First-principles data

## InVI3 in R3c, rhombohedral
r2SCAN results
magnetic moment: 0.0 μB per atom

## RbAgBr2 in Cmcm, orthorhombic
r2SCAN+rVV10 results
magnetic moment: 0.0 μB per atom

## Zr3AsSe3 in P3m1, trigonal
r2SCAN results
remark: the magnetic order is undecided
magnetic moment: 0.0 μB per atom

## Ag2PdCl6 in R-3, rhombohedral
LDA results
magnetic moment: 0.0 μB per atom

## CaRuSi in P4/nmm, tetragonal
r2SCAN results
magnetic moment: 0.0 μB per atom

## Fe2ZrAl in Fm-3m, cubic
PBE results
magnetic moment: 0.2 μB per atom

## ZnMn2O3 in P-4m2, tetragonal
HSE06 results
magnetic moment: 0.0 μB per atom

## K2PbF6 in P-3m1
r2SCAN results
magnetic moment: 0.0 μB per atom

## NdCrS3 in Pnma, orthorhombic
r2SCAN results
remark: 4f moments left out
magnetic moment: 0.0 μB per atom

## pašavaite (Pd3Pb2Te2)
r2SCAN+rVV10 results
magnetic moment: 0.0 μB per atom

## Cs2MnFeCl6 in C2/m, monoclinic
r2SCAN+rVV10 results
magnetic moment: 0.5 μB per atom

## HgSb2O6 in P-31m, trigonal
optB86b-vdW results
magnetic moment: 0.0 μB per atom

## Sr2BiVO6 in Cmc21, orthorhombic
r2SCAN results
magnetic moment: 0.0 μB per atom

## AgMo3O6(PO4)2 in P21/m, monoclinic
r2SCAN+U results
magnetic moment: 0.0 μB per atom

## ZnMnCrO4 in P43, tetragonal
r2SCAN results
magnetic moment: 0.0 μB per atom

## Fe3Ag in Pm-3m
PBE results
magnetic moment: 1.9 μB per atom

## BaAgBS3 in P-6, hexagonal
r2SCAN results
magnetic moment: 0.0 μB per atom

## Tl2MgSe4 in I-4, tetragonal
r2SCAN+rVV10 results
magnetic moment: 0.0 μB per atom

## Ba2CrPaO6 in Fm-3m
r2SCAN results
magnetic moment: 0.0 μB per atom

## K2CoCrS4 in C2
r2SCAN results
remark: the magnetic order is undecided
magnetic moment: 0.0 μB per atom

## ZrSiSb in I4/mmm
r2SCAN results
magnetic moment: 0.0 μB per atom

## Fe3Ir3Ga2 in R-3m, rhombohedral
r2SCAN results
remark: the magnetic order is undecided
magnetic moment: 1.2 μB per atom

## Y2SeS in R-3m, rhombohedral
PBE results
magnetic moment: 0.0 μB per atom

## Ba2HfSnO6 in P4/mmm, tetragonal
r2SCAN results
magnetic moment: 0.0 μB per atom